r2SCAN meta-GGA predicts that magnesium bismuth oxide (MgBiO3) in R3, #146 has a min. optical phonon freq. at Γ (imag. as negative) of 102.7 1/cm, a relative permittivity ε_r (electronic contribution, averaged over directions) of 5.081 and a zero-frequency electronic refractive index (directional average) of 2.254. r2SCAN meta-GGA gives a (110)-oriented surface of MgF2 (magnesium fluoride) in Pbcn, #60 (top layer F, then Mg) a shift of the outer F atoms toward the vacuum, relative to the slab midplane of -0.05 Å. r2SCAN+rVV10 predicts that cubic CoAl (100)/defect chalcopyrite ZnAl2Te4 (100) has a minimum interfacial distance of 2.31 Å and an interface dipole (ID) of -1.40 eV. r2SCAN meta-GGA gives sodium chromium niobium selenide (Na2Cr3NbSe8) in P2/m, #10 a shortest Cr–Se distance of 2.52 Å, a shortest Nb–Se distance of 2.59 Å and a shortest Na–Se distance of 2.96 Å.